DFT results

formula	functional	dimensionless Fröhlich hole–LO-phonon coupling strength	electron Fröhlich coupling constant
cubic zinc dioxide	DFT-r2SCAN	3.0	3.6